Computed values

According to r²SCAN, La4IrPtAg2 [P2/m] has a second-order elastic constant C46 of 10.0 GPa.

According to r2SCAN+rVV10, C5H6O4Zn [P2/c] has a second-order elastic constant C11 of 43.5 GPa, a second-order elastic constant C12 of 15.4 GPa, a second-order elastic constant C13 of 18.8 GPa, a second-order elastic constant C22 of 44.8 GPa, a second-order elastic constant C23 of 7.7 GPa and a second-order elastic constant C33 of 30.5 GPa.

According to r²SCAN, Sr3ZnGe2O8 [P-3m1] has a second-order elastic constant C11 of 157 GPa, a second-order elastic constant C12 of 80.9 GPa, a second-order elastic constant C13 of 48.2 GPa, a second-order elastic constant C33 of 263 GPa, a second-order elastic constant C44 of 30.4 GPa and a second-order elastic constant C14 of 0.5 GPa.

According to r²SCAN, CuRhVS4 [Imma] has a second-order elastic constant C11 of 157 GPa, a second-order elastic constant C12 of 79.7 GPa, a second-order elastic constant C13 of 72.5 GPa, a second-order elastic constant C22 of 184 GPa, a second-order elastic constant C23 of 91.1 GPa and a second-order elastic constant C33 of 169 GPa.

According to r²SCAN, DyPtBi [F-43m] has a second-order elastic constant C11 of 162 GPa, a second-order elastic constant C12 of 68.7 GPa and a second-order elastic constant C44 of 47.3 GPa.

At the r²SCAN level, Li2CdSiO4 [Pmn21] shows a second-order elastic constant C44 of 29.8 GPa, a second-order elastic constant C55 of 49.3 GPa and a second-order elastic constant C66 of 52.1 GPa.

According to r²SCAN, Mo2N [Pmmn] has a second-order elastic constant C11 of 493 GPa, a second-order elastic constant C12 of 165 GPa, a second-order elastic constant C13 of 226 GPa, a second-order elastic constant C22 of 708 GPa, a second-order elastic constant C23 of 179 GPa and a second-order elastic constant C33 of 581 GPa.

According to r²SCAN, Y3NiPt2Sn3 [P-62m] has a second-order elastic constant C11 of 194 GPa, a second-order elastic constant C12 of 69.3 GPa, a second-order elastic constant C13 of 81.9 GPa, a second-order elastic constant C33 of 159 GPa and a second-order elastic constant C44 of 66.5 GPa.

According to r2SCAN+rVV10, C4H4ClN3 [P21/c] has a second-order elastic constant C46 of -2.2 GPa.

At the r2SCAN+rVV10 level, Zn(NH3)CO3 [Pna21] shows a second-order elastic constant C44 of 17.2 GPa, a second-order elastic constant C55 of 12.4 GPa and a second-order elastic constant C66 of 6.2 GPa.

According to r²SCAN, AgAu2Sn4 [C2/m] has a second-order elastic constant C11 of 109 GPa, a second-order elastic constant C12 of 49.1 GPa, a second-order elastic constant C13 of 44.6 GPa, a second-order elastic constant C22 of 83.5 GPa, a second-order elastic constant C23 of 49.2 GPa and a second-order elastic constant C33 of 83.1 GPa.

At the r²SCAN level, β-SrGe(PO4)2 shows a second-order elastic constant C11 of 141 GPa, a second-order elastic constant C12 of 71.1 GPa, a second-order elastic constant C13 of 28.5 GPa, a second-order elastic constant C22 of 287 GPa, a second-order elastic constant C23 of 57.5 GPa and a second-order elastic constant C33 of 142 GPa.